First-principles data

orthorhombic cesium vanadium tungsten oxide (CsVWO6) [Imma] was studied in PBE+U, where its unit cell volume equals 539.3 Å³ and its number of formula units Z equals 4.